DFT results

| Compound | Symmetry | System | Method | Remark | Result |
|---|---|---|---|---|---|
| Co₂Al₃RuCu₂ | I4mm | - | r2SCAN | - | heat of formation -0.24 eV atom⁻¹ |
| Sc₃SbP | Pmmn | - | r2SCAN | - | Sc 3d contribution to N(E_F) in states per eV per Sc atom 0.81; Sb 5s contribution to N(E_F) in states per eV per Sb atom 0.002; Sb 5p contribution to N(E_F) in states per eV per Sb atom 0.051; P 3p contribution to N(E_F) in states per eV per P atom 0.050 |
| K2PuBr6 | C2/m | - | r2SCAN+rVV10 | - | electron effective mass at 18° from c* 7.6 m_e; electron effective mass along [010] 18 m_e |
| Ti₂CrRh₉ | P4/mmm | - | r2SCAN | - | Fermi-level density of states 0.78 per eV per atom |
| Cu₂MnGaSe₄ | I4̄ | - | r2SCAN | - | 298 K rms displacement ⟨u_c²⟩^(1/2) of copper atoms 0.125 Å; root-mean-square displacement of copper perpendicular to the c axis at 298 K 0.127 Å; 298 K rms displacement ⟨u_c²⟩^(1/2) of manganese atoms 0.112 Å; root-mean-square displacement of manganese perpendicular to the c axis at 298 K 0.118 Å; 298 K rms displacement ⟨u_c²⟩^(1/2) of gallium atoms 0.108 Å; root-mean-square displacement of gallium perpendicular to the c axis at 298 K 0.108 Å |
| Zr₄FeAu | P4/mcc | - | r2SCAN | - | heat of formation -0.21 eV atom⁻¹ |
| Ruddlesden–Popper SrTb₂Fe₂O₇ | - | - | r2SCAN | - | Néel temperature excluding 4f moments 564 K; molecular-field ordering temperature without the contribution of the 4f moments 1060 K; Curie-Weiss temperature Θ_CW (4f moments not included) -1020 K; magnon bandwidth 119 meV; fastest spin-wave speed 44 km/s; lowest magnon velocity 0.95 km/s |
| MnPtCuZn | F4̄3m | - | r2SCAN | - | V/N 13.8 Å³ per atom |
| BaNi2Al | Cmme | - | the learned potential PET-OMat, at its own relaxed structure and not DFT's | - | volume after relaxation with a machine learning potential 24.25 Å³ per atom; E_f (MLIP energies, MLIP-relaxed geometries) -0.341 eV atom⁻¹; ML-potential decomposition energy (negative if stable, all structures relaxed with the same potential) 52 meV atom⁻¹ |
| amorphous La₁₈.₁₈O₆₃.₆₄Si₁₈.₁₈ | - | C_O center, site average, E_F − E_V = 0, references: C (graphite), O₂ (molecule) | r2SCAN | the same calculation in HSE06 failed its lab check; a learned potential made the glass | formation energy of the +2 charge state 4.21 eV; formation energy of the +1 charge state 5.89 eV; formation energy of the 0 charge state 8.24 eV; formation energy of the -1 charge state 10.70 eV; formation energy of the -2 charge state 13.72 eV |
| YbAg₃Cl₆ | P1̄ | - | HSE06 | - | max. abs. magnetic moment per Yb atom (within atomic spheres) 0.98 μ_B |
| NiAs-type barium monoxide | P6₃/mmc | C_O center | r2SCAN with HSE06 band edges | - | spectral width of the emission at T = 300 K (h⁺ capture, initial q = 0) 0.54 eV |
| LaMg₅Ir₂ | Immm | - | r2SCAN | - | imaginary part of the interband dielectric function at 3 eV 11; imaginary part of the interband dielectric function at 5 eV 4.1 |
| MnCN2 | R-3m | - | r2SCAN+rVV10 | - | compression modulus 107 GPa |
| BaSrAg₄Ge₂Si₂ | Amm2 | +1.5% biaxial strain parallel to (001) | SevenNet-l3i5 (machine-learned potential) | - | ΔE vs. the undeformed cell 1.657 meV atom⁻¹; average in-plane stress (tensile positive) 0.766 GPa |
| SrSnVF₆ | P3̄1c | - | r2SCAN+U | - | compression modulus 49 GPa |
| CaFe₅P₃ | Cmcm | - | r2SCAN | - | mean Bader atomic volume of calcium 13.2 Å^3; mean Bader atomic volume of iron 11.4 Å^3; mean Bader atomic volume of phosphorus 18.4 Å^3 |
| Ca₂ZnBi₂ | P2₁/c | - | r2SCAN+rVV10 shifted to the HSE06 gap | - | RI (long-wavelength limit) 3.77; high-frequency dielectric constant 14.2; index of refraction n for 589 nm light 4.69; long-wavelength birefringence 0.103; birefringence at 589 nm 0.364; energy at which direct absorption first reaches 1 per micrometre 0.95 eV |
| MgZrIrAl | F4̄3m | - | r2SCAN | - | V/N 16.5 Å³ per atom |
| Ba₂Sr₂PdAu₂ | C2/m | - | r2SCAN | - | compression modulus 27 GPa |
| Y₄CuAl₁₂ | Im3̄m | - | r2SCAN | - | CIE L* 82; a* value 2; b* (CIELAB color) -3; chroma in the CIE L*a*b* colour space 4 |
| C₁₄H₉Cl₂N | P1̄ | - | r2SCAN+rVV10 | - | ratio of bulk to shear moduli (K/G) 2.80; longitudinal speed of sound 3.36 km/s; S-wave velocity V_S 1.65 km/s; mean sound velocity v_m 1.86 km/s; θ_D 252 K; lower limit of lattice thermal conductivity 0.77 W/m-K |
| Sr₂Cu₂ZrS₅ | C2/m | T/K = 300 | r2SCAN | - | heat-carrier mean free path (median) 12 nm; median group speed of heat-conducting phonon modes 2.3 km/s; κ-weighted median phonon relaxation time 5.1 ps |
| CaFe₈As₂₅ | Pm3̄ | - | r2SCAN | - | calculated density 6.76 g/cm3; cohesive energy per atom 3.38 eV atom⁻¹; density of states at the Fermi energy 0.292 per eV per atom |